formula & symmetry & method & remark & net magnetic moment per f.u. [μ_B] \\
\hline
NpRhGa5 & #123 & r2SCAN+rVV10 & - & 0.00 \\
Ga15Al16Si2As31 & #160 & HSEsol & - & 0.00 \\
zinc blende BeS & - & r2SCAN+rVV10 & - & 0.00 \\
K2ZrTe3 & #14 & r2SCAN+rVV10 & - & 0.00 \\
Y2VPd9 & P4/mmm & DFT-r2SCAN & - & 0.00 \\
Ag2Te3S & Cc & r2SCAN+rVV10 & - & 0.00 \\
Ba3Fe2TeO9 & #186 & DFT-r2SCAN & - & 0.00 \\
Sr3N2 & #206 & DFT-r2SCAN & - & 0.00 \\
FeCoPt & #107 & DFT-r2SCAN & - & 5.44 \\
MnB4 & P21/c & optB88-vdW & - & 0.00 \\
Mo2OCl8 & #12 & r2SCAN+U+rVV10 & - & 2.00 \\
Zn2Ga2O5 & #61 & DFT-r2SCAN & - & 0.00 \\
U2RuGa8 & #123 & DFT-PBEsol & not the ground state; doubtful & 3.42 \\
CaBiO2Br & #107 & r2SCAN+rVV10 & - & 0.00 \\
LaZnAlP2O & #31 & DFT-HSE06 & - & 0.00 \\
Mg2CdBi2 & #164 & r2SCAN+rVV10 & - & 0.00 \\
La6Au2S & #14 & DFT-r2SCAN & - & 1.51 \\
Hf4CrC2N3 & #107 & HISS & not the ground state & 2.49 \\
CsPd2Se2 & #166 & HSEsol & - & 0.00 \\
BaCaSn2Sb4 & #124 & DFT-r2SCAN & - & 0.00 \\
Li2AlB2 & #166 & DFT-PBE & - & 0.00 \\
ScMnSi & P4/nmm & DFT-PBEsol & other calculations of this phase find no net moment & 1.99 \\
MnCdZnO3 & #164 & DFT-HSE06 & not the ground state & 5.00 \\
Zr2CrMn2Fe & C2/m & DFT (LDA) & doubtful; another spin order may be lower & 2.98 \\
Cu2CoSe3 & P-6m2 & PBE+rVV10L & another spin order may be lower & 1.89 \\
Fe4CoPd3 & #123 & DFT-HSE06 & doubtful: it relaxed to a cell whose proportions differ from the given one's by over 8%; another spin order may be lower & 16.45 \\
NaPt3Cu22 & #129 & DFT-r2SCAN & - & 0.00 \\
Hf2TiVO8 & #2 & DFT-PBEsol & another spin order may be lower & 1.00 \\
TaFePtPd & I-4m2 & DFT-PBEsol & another spin order may be lower & 1.85 \\
rutile NiF2 & P42/mnm & DFT-r2SCAN & - & 0.00 \\
Pd2Co3 & #12 & DFT-PBE & another spin order may be lower & 5.99 \\
Li2YScSe2S2 & #166 & DFT-r2SCAN & - & 0.00 \\